Computed values

r²SCAN+rVV10 predicts that TlYSe2 (space group R-3m, no. 166) (300 K) has an upper cut-off frequency enclosing 50% of the integrated spectral thermal conductivity κ(ω) for 100 nm grains of 69 cm^-1 and an upper cut-off frequency enclosing 90% of the integrated spectral thermal conductivity κ(ω) for 100 nm grains of 176 cm^-1.

r²SCAN gives olivine-type NaLuSiO4 (600 K) an upper cut-off frequency enclosing 50% of the integrated spectral thermal conductivity κ(ω) for 100 nm grains of 72 cm^-1 and an upper cut-off frequency enclosing 90% of the integrated spectral thermal conductivity κ(ω) for 100 nm grains of 234 cm^-1.

r²SCAN predicts that Na2BaSi2O6 (space group P21, no. 4) (300 K) has an upper cut-off frequency enclosing 50% of the integrated spectral thermal conductivity κ(ω) for 100 nm grains of 68 cm^-1 and an upper cut-off frequency enclosing 90% of the integrated spectral thermal conductivity κ(ω) for 100 nm grains of 652 cm^-1.

r²SCAN gives Ba3MgTa2O9 (space group P-3m1) (at 300 K) an upper cut-off frequency enclosing 50% of the integrated spectral thermal conductivity κ(ω) for 100 nm grains of 92 cm^-1 and an upper cut-off frequency enclosing 90% of the integrated spectral thermal conductivity κ(ω) for 100 nm grains of 337 cm^-1.

r²SCAN gives BaSrTa2O7 (space group Immm, no. 71) (300 K) an upper cut-off frequency enclosing 50% of the integrated spectral thermal conductivity κ(ω) for 100 nm grains of 104 cm^-1 and an upper cut-off frequency enclosing 90% of the integrated spectral thermal conductivity κ(ω) for 100 nm grains of 326 cm^-1.

r²SCAN predicts that ZnBe2Te3 (space group Cc, no. 9) (300 K) has an upper cut-off frequency enclosing 50% of the integrated spectral thermal conductivity κ(ω) for 100 nm grains of 66 cm^-1 and an upper cut-off frequency enclosing 90% of the integrated spectral thermal conductivity κ(ω) for 100 nm grains of 126 cm^-1.

r²SCAN predicts that Al(SO4)F (space group C2/c, no. 15) (300 K) has an upper cut-off frequency enclosing 50% of the integrated spectral thermal conductivity κ(ω) for 100 nm grains of 134 cm^-1 and an upper cut-off frequency enclosing 90% of the integrated spectral thermal conductivity κ(ω) for 100 nm grains of 410 cm^-1.

r²SCAN+U predicts that h-MnScO3 (300 K) has an upper cut-off frequency enclosing 50% of the integrated spectral thermal conductivity κ(ω) for 100 nm grains of 110 cm^-1 and an upper cut-off frequency enclosing 90% of the integrated spectral thermal conductivity κ(ω) for 100 nm grains of 253 cm^-1.

r²SCAN predicts that Am2Ge2O7 (space group Fd-3m, no. 227) (600 K) has an upper cut-off frequency enclosing 50% of the integrated spectral thermal conductivity κ(ω) for 100 nm grains of 74 cm^-1 and an upper cut-off frequency enclosing 90% of the integrated spectral thermal conductivity κ(ω) for 100 nm grains of 247 cm^-1.

r²SCAN+U predicts that NiPdV2O8 (space group P-3m1) (at 600 K) has an upper cut-off frequency enclosing 50% of the integrated spectral thermal conductivity κ(ω) for 100 nm grains of 92 cm^-1 and an upper cut-off frequency enclosing 90% of the integrated spectral thermal conductivity κ(ω) for 100 nm grains of 310 cm^-1.

r²SCAN+U gives NiAs2O4 (space group P42/mbc, no. 135) (300 K) an upper cut-off frequency enclosing 50% of the integrated spectral thermal conductivity κ(ω) for 100 nm grains of 67 cm^-1 and an upper cut-off frequency enclosing 90% of the integrated spectral thermal conductivity κ(ω) for 100 nm grains of 256 cm^-1.

r²SCAN predicts that BaLu2O4 (space group Fd-3m) (at 600 K) has an upper cut-off frequency enclosing 50% of the integrated spectral thermal conductivity κ(ω) for 100 nm grains of 52 cm^-1 and an upper cut-off frequency enclosing 90% of the integrated spectral thermal conductivity κ(ω) for 100 nm grains of 141 cm^-1.

r²SCAN+U predicts that MgFeIrO6 (space group P-31c, no. 163) (300 K) has an upper cut-off frequency enclosing 50% of the integrated spectral thermal conductivity κ(ω) for 100 nm grains of 82 cm^-1 and an upper cut-off frequency enclosing 90% of the integrated spectral thermal conductivity κ(ω) for 100 nm grains of 255 cm^-1.

r²SCAN predicts that SrMg2Al2N4 (space group Cm, no. 8) (600 K) has an upper cut-off frequency enclosing 50% of the integrated spectral thermal conductivity κ(ω) for 100 nm grains of 174 cm^-1 and an upper cut-off frequency enclosing 90% of the integrated spectral thermal conductivity κ(ω) for 100 nm grains of 440 cm^-1.

r²SCAN+rVV10 predicts that NiSiSe3 (space group C2/m, no. 12) (600 K) has an upper cut-off frequency enclosing 50% of the integrated spectral thermal conductivity κ(ω) for 100 nm grains of 70 cm^-1 and an upper cut-off frequency enclosing 90% of the integrated spectral thermal conductivity κ(ω) for 100 nm grains of 139 cm^-1.

r²SCAN gives BaCuScS3 (space group Cmcm, no. 63) (600 K) an upper cut-off frequency enclosing 50% of the integrated spectral thermal conductivity κ(ω) for 100 nm grains of 70 cm^-1 and an upper cut-off frequency enclosing 90% of the integrated spectral thermal conductivity κ(ω) for 100 nm grains of 192 cm^-1.